Q: What does r²SCAN give for O on As's site next to O on As's site in zinc-blende AlAs (space group F-43m)?
A: The relative energy of the most stable configuration found at 5.68 Å separation (q = +2, closest pair set to zero) is 0.24 eV.

Task: estimate the r²SCAN result for the Ti_Hf–F_O pair in tetragonal HfO₄Si (space group I4₁/amd).
Answer: relative energy of the most stable configuration found at 4.04 Å separation (q = +1, closest pair set to zero) 0.24 eV, relative energy of the most stable configuration found at 4.24 Å separation (q = +1, closest pair set to zero) 0.22 eV, relative energy of the most stable configuration found at 4.35 Å separation (q = +1, closest pair set to zero) 0.24 eV, relative energy of the most stable configuration found at 4.53 Å separation (q = +1, closest pair set to zero) 0.24 eV and relative energy of the most stable configuration found at 4.89 Å separation (q = +1, closest pair set to zero) 0.24 eV

Q: What does r²SCAN give for the Lu_Hf–F_O pair in m-HfO₂?
A: The relative energy of the most stable configuration found at 4.87 Å separation (q = 0, closest pair set to zero) is 0.32 eV and the relative energy of the most stable configuration found at 4.98 Å separation (q = 0, closest pair set to zero) is 0.33 eV.

Q: What does r²SCAN give for the Y_Ti–N_O pair in anatase O₂Ti (space group I4₁/amd)?
A: The relative energy of the most stable configuration found at 3.87 Å separation (q = -2, closest pair set to zero) is -0.36 eV, the relative energy of the most stable configuration found at 4.24 Å separation (q = -2, closest pair set to zero) is -0.38 eV and the relative energy of the most stable configuration found at 4.27 Å separation (q = -2, closest pair set to zero) is -0.37 eV.